Simulation summary

We ran TASK on monoclinic MnLiKO2 (C2/m) (spin polarization neglected) and found that its calculated band-gap energy is 0.0 eV.